First-principles data

orthorhombic Pb3ZrTi2O9 (space group Pmm2), (010) surface, terminated by PbO over TiO2, PbO and TiO2, from the bulk band edges by HSE06 => surface electron affinity 1.8 eV
orthorhombic CuPtO3 (space group Cmmm) by WC (remark: doubtful: it includes the strain energy of another functional's geometry) => ΔHf -0.6 eV atom⁻¹
trigonal Zr2TiN3 (space group P-3m1) by r2SCAN => lowest intraband plasma frequency over all polarization directions 6.71 eV, highest Drude plasma frequency along any direction 7.30 eV, Fermi velocity (RMS average) 7.63 10⁵ m/s, product of bulk resistivity and electron mean free path 8.3 10⁻¹⁶ Ω m², best-axis ρλ product 7.9 10⁻¹⁶ Ω m², ρ × λ (worst-case axis) 8.5 10⁻¹⁶ Ω m²
triclinic CuNbO3F (space group P-1), at 600 kelvin by r2SCAN => 50% quantile of the κL-weighted phonon frequency distribution 69 1/cm, 90% quantile of the κL-weighted phonon frequency distribution 331 1/cm
orthorhombic K2SnHBr5 (space group Cmc21) by r²SCAN+rVV10 => EFG tensor eigenvalue Vzz for Sn -7.17 ×10²¹ V/m², asymmetry parameter of the electric field gradient at Sn 0.28, EFG tensor eigenvalue Vzz for H 1.71 ×10²¹ V/m², asymmetry parameter of the electric field gradient at H 0.03, H quadrupolar coupling magnitude 0.118 MHz, frequency of the uppermost H NQR line 0.089 MHz
monoclinic KCu3Te2 (space group C2/m), Va_K, in the growth environment that most promotes this defect by r²SCAN with HSE06 band edges => formation energy (charge 0, Fermi level at VBM) 0.03 eV, formation energy (charge -1, Fermi level at VBM) 0.07 eV
tetragonal PdCu2Au9 (space group P4/mmm) by r2SCAN => EFG tensor eigenvalue Vzz for Cu -0.05 ×10²¹ V/m², asymmetry parameter of the electric field gradient at Cu 0.00, Cu quadrupolar coupling magnitude 0.259 MHz, frequency of the uppermost Cu NQR line 0.130 MHz
RbPb2Ta3O10 (space group P4/mmm) by r²SCAN shifted to the HSE06 gap => direct absorption onset at α = 1 μm⁻¹ 4.82 eV, calculated absorption onset relative to the band gap 1.68 eV, direct absorption onset at α = 10 μm⁻¹ 4.96 eV, direct absorption coefficient at 589 nm 0.00 per μm, ideal PCE at 0.5 μm absorber thickness (direct transitions only) 0.0 %
monoclinic BIT, negative charge carriers (e⁻) by r²SCAN + SOC => Seebeck coefficient at room temperature and a carrier concentration of 1e+18 cm⁻³ -515 uV/K, Seebeck coefficient at room temperature and a carrier concentration of 1e+19 cm⁻³ -317 uV/K, Seebeck coefficient at room temperature and a carrier concentration of 1e+20 cm⁻³ -128 uV/K, Seebeck coefficient at room temperature and a carrier concentration of 1e+21 cm⁻³ -43 uV/K
orthorhombic CsAuSeS (space group Pmc21), 2/2 superlattice by MACE-MPA-0 (machine-learned potential) => Debye temperature (elastic) 131.6 K
cubic Li2PdGa (space group F-43m) by r2SCAN => bulk modulus K 75 GPa
GaV4S8 (space group F-43m) by r2SCAN => volumetric mass density 3.85 g/cm^3, energy above the lowest-energy combination of other phases -19 meV atom⁻¹, E_coh 4.61 eV atom⁻¹, D(EF) 0.21 per eV per atom
tetragonal MgMnInO4 (space group P4122) by r²SCAN+U => number of electrons in occupied 2p states per O atom 5.1, occupied O 2p band center relative to the valence band maximum -3.44 eV
Sr3InGa3 (space group C2/m) by r2SCAN => C11 54.7 GPa, C12 30.5 GPa, C13 22.0 GPa, C22 63.6 GPa, C23 16.6 GPa, C33 73.5 GPa
rhombohedral CrW2Se2S4 (space group R3m) by r²SCAN+rVV10 => valence-band separation Ev1 − Ev2 within the VBM spin channel 0.30 eV
monoclinic Ti2NiPdSn2 (space group Pm) by r2SCAN => number of electrons in occupied 3d states per Ti atom 2.8, occupied Ti 3d band center relative to the valence band maximum -1.65 eV, number of electrons in occupied 3d states per Ni atom 8.8, occupied Ni 3d band center relative to the valence band maximum -2.36 eV, number of electrons in occupied 4d states per Pd atom 9.2, occupied Pd 4d band center relative to the valence band maximum -4.07 eV
tetragonal HgZnTe2 (space group P-4m2) by r²SCAN+rVV10 and r²SCAN => ν of the strongest IR band 173 1/cm, maximum IR mode intensity 192 km/mol, total IR intensity 579 km/mol, highest polar LO phonon frequency 186 1/cm
β′-TaRu (101) with a fcc platinum (111) overlayer by r²SCAN+rVV10 => interfacial work of separation 5.54 J m-2, minimum interfacial distance 2.59 Å, work function difference (Pt minus TaRu) 1.11 eV
Rb2S (space group Pnma) by r2SCAN => calculated Kane parameter Ep for the transition across the lowest direct bandgap 0.00 eV
monoclinic Ti4S2Te3Se3 (space group Pm) by rVV10 => ΔHf -0.9 eV atom⁻¹
tetragonal NaBiCu2F8 (space group I422) by r2SCAN => mean atomic volume 13 Å³ per atom
hexagonal Ca3Pd2Ga3Ge (space group P-62m) by r2SCAN => intraband plasma frequency 3.76 eV, rms Fermi velocity ⟨v_F²⟩^(1/2) 5.90 ×10⁵ m/s, ρλ 22.1 ×10⁻¹⁶ Ω m², minimum plasma frequency 3.73 eV, maximum plasma energy ħω_p 3.84 eV, ρ × λ (best axis) 21.7 ×10⁻¹⁶ Ω m²
BaSrCuGe (space group R3m) by HISS => calculated E_gap 0.0 eV
tetragonal Sc2Ni2Pd (space group P4/mbm) by r2SCAN (remark: metallic, and in good metals electrons carry most of the heat) => B/G 3.49, longitudinal wave velocity 5.07 km/s, sound velocity vT (shear mode) 2.31 km/s, vm 2.60 km/s, ΘD 310 K, κ_min 0.86 W/mK